DFT results

- BiMg₂MnO₆ in #63: r2SCAN+U me* along c 4.9 m_e, me* along a 31 m_e, b-axis electron effective mass 47 m_e
- KInP in #12: r2SCAN+rVV10 b-axis electron effective mass 0.22 m_e, electron m* at 14° relative to the a axis 0.38 m_e, conduction-band effective mass at 14° from the normal to the (001) plane 1.5 m_e
- Li6WP4 in P63mc: r²SCAN in-plane (ab) electron effective mass 4.6 m_e, me* along c 0.58 m_e
- C₉H₁₀N₄O₄ in #2: r2SCAN+rVV10 me* along a 1.5 m_e, electron effective mass me* (20° off the b-axis) 19 m_e